* monoclinic K4Pr2TeSe2S4 (P2), gap: HSE06, wavelength: 589, thickness: 500: an independent-particle absorption spectrum (r²SCAN, shifted to HSE06's gap) (remark: 4f levels left out) theoretical blueshift of the optical absorption onset from the electronic band gap 0.78 eV, RI at 589 nm 2.68, birefringence (λ = 589 nm) 0.838
* triclinic zirconium oxide Zr12O23 (P1), gap: G0W0, wavelength: 230, thickness: 500: an independent-particle absorption spectrum (r²SCAN, shifted to G0W0's gap) theoretical blueshift of the optical absorption onset from the electronic band gap 0.13 eV, RI at 230 nm 2.56, birefringence (λ = 230 nm) 0.201
* Hg2WO4 (C2/c): an independent-particle absorption spectrum (r²SCAN, shifted to HSE06's gap) theoretical blueshift of the optical absorption onset from the electronic band gap 0.24 eV, birefringence (λ = 589 nm) 0.637, RI at 589 nm 2.41